Formula & Symmetry & Theory & Result \\
\hline
BaAg2S2 & I41/amd, tetragonal & DFT (r2SCAN) & unit cell volume (Z = 4) 536.4 Å³ \\
Mn2CrOsO6 & R3, rhombohedral & r²SCAN+U & cell volume (hexagonal axes, 30 atoms) 327.3 Å³ \\
simple cubic barium bismuthate & - & PET-MAD-S 1.6 (machine-learned potential) & unit-cell volume 82.73 Å³; number of atoms in the cell 5 \\
C16H10CdN6S2 & P-1, triclinic & r²SCAN+rVV10 & unit cell volume 384.7 Å³; number of atoms in the cell 35 \\
Mg3Ga2O6 & R3m & r²SCAN+D3(BJ)-ATM & cell volume (hexagonal axes) 361.8 Å³; number of atoms in the cell 33 \\
titanium monoselenide & P-6m2, hexagonal & SevenNet-l3i5 (machine-learned potential) & unit cell volume (2 atoms) 35.26 Å³; volume per atom 17.63 Å³ \\
Pr3PdPt8 & R3m, rhombohedral & DFT (r2SCAN) & unit-cell volume (hexagonal axes) 683.3 Å³; number of formula units Z 3 \\
Co4Pt5Cu & P4/mmm, tetragonal & DFT (r2SCAN) & unit cell volume (10 atoms) 133.7 Å³ \\